* RbMgSb [P4/nmm]: hybrid DFT (HSE06) volume of the unit cell 205.0 Å³, number of formula units Z 2
* Li3Ga3SnGe2 [P63mc]: DFT (r2SCAN) volume of the unit cell (18 atoms) 330.1 Å³
* orthorhombic PdS2 [Pbca]: LAK volume of the unit cell (Z = 4) 256.1 Å³, volume per atom 21.34 Å³
* La3LuO4Bi4S8 [I4mm]: SevenNet-0+D3(BJ) (machine-learned potential) volume of the unit cell (Z = 2) 878.2 Å³